Computed values

[r2SCAN] Cs₆HgBiF₂ (space group #225): conventional cell volume = 1687 Å³, number of atoms in the cell = 40
[r2SCAN] Na₂SnOsO₆ (space group #2): conventional cell volume = 254.2 Å³, number of atoms in the cell = 20, volume per atom = 12.71 Å³
[LDA] Cd₄PbS₃Se₂ (space group #44): conventional cell volume (Z = 2) = 549.0 Å³
[PBE] LiAgH₂ (space group #31): conventional cell volume = 85.16 Å³, number of atoms in the cell = 8
[rVV10] HfNb₂S₆ (space group #162): conventional cell volume = 186.3 Å³, number of formula units Z = 1, volume per atom = 20.70 Å³
[PBEsol] AuCuAl (space group Ama2): conventional cell volume = 170.3 Å³, number of atoms in the cell = 12, volume per atom = 14.19 Å³
[r2SCAN] CaGd2O4 (space group Cmcm): conventional cell volume (Z = 4) = 411.0 Å³
[PBE] TiCoGa₅ (space group #123): conventional cell volume = 108.9 Å³, number of formula units Z = 1
[PBE+U] Sr₂GdSb₂As₂ (space group #43): conventional cell volume (56 atoms) = 1693 Å³, volume per atom = 30.24 Å³
[OFR2] Fe₂Ge₃ (space group #116): conventional cell volume (20 atoms) = 265.6 Å³, volume per atom = 13.28 Å³
[HSE06] ordered W₁.₅Mo₁.₅Pt (space group #115): conventional cell volume = 122.5 Å³, number of atoms in the cell = 8, volume per atom = 15.32 Å³
[r2SCAN] Mg₂WCu₃ (space group #123): conventional cell volume = 86.21 Å³, number of formula units Z = 1, volume per atom = 14.37 Å³
[r2SCAN] ordered NiGe₀.₂₅Si₀.₇₅ (space group #11): conventional cell volume (16 atoms) = 196.0 Å³
[r2SCAN] Sc3Pd2Al (space group P4/mmm): conventional cell volume = 110.5 Å³, number of atoms in the cell = 6
[r2SCAN+U] Li₃Mn₃Ti₂O₁₀ (space group #2): conventional cell volume (Z = 1) = 185.6 Å³
[PET-MAD-S 1.6 (machine-learned potential)] Li₂TaNbO₆ (space group #146): conventional cell volume (hexagonal axes) = 315.0 Å³, number of formula units Z = 3